First-principles data

[DFT (r2SCAN)] Y2Ni4ZnAs3 in P-4m2, tetragonal: Y 4d contribution to N(EF) in states per eV per Y atom = 0.48, Ni 3d contribution to N(EF) in states per eV per Ni atom = 0.52, Zn 3d contribution to N(EF) in states per eV per Zn atom = 0.013, As 4s contribution to N(EF) in states per eV per As atom = 0.024, As 4p contribution to N(EF) in states per eV per As atom = 0.26